DFT results

Crystal; Space group; Method; Magnetic hardness parameter κ; Theoretical (BH)_max [kJ/m³]; Total spin magnetisation (μ₀M_spin) [T]
Ca3MnP3; Imm2; r²SCAN+SOC; 0.72; 16; 0.29
SbSe₈V₄; I4̄m2; r²SCAN+SOC; 1.11; 18; 0.30